DFT results

compound & space group & case & theory & remark & energy to exchange two nearby atoms [eV] \\
\hline
Ba$_{4}$Zr$_{3}$O$_{10}$ & #139 & single Ba ↔ Zr site swap, charge: 0 & DFT-r2SCAN & - & 5.36 \\
Mn$_{3}$P & #82 & single Mn ↔ P site swap, charge: 0 & DFT-r2SCAN & - & 2.17 \\
stannite Cu$_{2}$HgGeS$_{4}$ & #121 & single Cu ↔ Hg site swap, charge: 0 & DFT-r2SCAN & - & 0.34 \\
sulvanite Cu3VS4 & P-43m & Cu and V on each other's sites, charge: 0 & DFT-r2SCAN & - & 2.85 \\
YSc$_{5}$N$_{6}$ & #12 & single Sc ↔ Y site swap, charge: 0 & DFT-r2SCAN & - & 0.00 \\
AgHg$_{2}$AlS$_{4}$ & #121 & single Ag ↔ Hg site swap, charge: 0 & DFT-r2SCAN & - & 0.23 \\
hexagonal iron monogermanide & - & single Fe ↔ Ge site swap, charge: 0 & DFT-r2SCAN & - & 2.88 \\
TiRu$_{7}$O$_{16}$ & #71 & single Ru ↔ Ti site swap, charge: 0 & DFT-r2SCAN & - & -0.19 \\
Cu2FeGeSe4 & I-42m & Cu and Fe on each other's sites, charge: 0 & DFT-r2SCAN & - & 0.25 \\
Ba$_{2}$ZnOsO$_{6}$ & #225 & single Os ↔ Zn site swap, charge: 0 & DFT-r2SCAN & - & 2.18 \\
6H-Ba$_{3}$InRu$_{2}$O$_{9}$ & - & single In ↔ Ru site swap, charge: 0 & DFT-r2SCAN & - & 0.99 \\
Ca2NiN2 & I4/mmm & Ca and Ni on each other's sites, charge: 0 & DFT-r2SCAN & ends as another defect, in which an exchanged atom lies far from the site that it was given & 4.29 \\
Pd5InSe & P4/mmm & In and Pd on each other's sites, charge: 0 & DFT-r2SCAN & - & 2.01 \\
Ba$_{2}$Ta$_{15}$O$_{32}$ & #148 & single Ba ↔ Ta site swap, charge: 0 & DFT-r2SCAN & ends as another defect, in which an exchanged atom lies far from the site that it was given & 6.80 \\